First-principles data

With r²SCAN, we obtain for La4Ce3AcN8 (R-3m) an atomic volume of 18.0 Å^3/atom.
With r²SCAN, we obtain for Ca5Zn4 (C2/m) a shear modulus μ of 8.4 GPa, a Young's modulus of 22.8 GPa, a transverse contraction ratio of 0.36, a mass per unit volume of 3.07 g cm⁻³, a B of 21.3 GPa and a universal anisotropy index A^U of 28.
Calculations on Sr2Ca2Sb2O (I4/mmm) with GW (G0W0@r2SCAN) yield a calculated Eg (direct) of 2.05 eV, a spectral weight of the quasiparticle peak at the VBM of 0.77, a quasiparticle residue at the bottom of the conduction band of 0.79, a calculated band gap with SOC of 1.76 eV and a calculated min. direct gap (incl. SOC) of 1.86 eV.
Calculations on Sr4BeCdP2As2 (Pm) with GGA-PBEsol yield a formation enthalpy of -0.84 eV per atom.
Calculations on CsAgHgS2 (Cmme) with r2SCAN+rVV10 yield a principal component of the electric field gradient at the cesium site of -1.59 ×10²¹ V/m², an EFG asymmetry parameter η at the Cs site of 0.42, an unsigned quadrupole coupling constant (QCC) of Cs of 0.132 MHz, a highest-frequency Cs NQR line of 0.028 MHz, a principal component of the electric field gradient at the silver site of -25.2 ×10²¹ V/m² and an EFG asymmetry parameter η at the Ag site of 0.25.
Calculations on sodium chromate (Cmcm) with r²SCAN yield a r2SCAN gap without SOC of 3.12 eV.
Calculations on Mn2Co3Al (Cmmm) with r²SCAN yield a magnetic moment of 1.35 Bohr magnetons per atom.
Calculations on BaY2Si3O10 (P2_1/m) (600 K) with r²SCAN yield a median mean free path of heat-carrying phonons of 11 nm, a κ-weighted median phonon speed of 2.6 km/s and a κ-weighted median phonon relaxation time of 4.0 ps.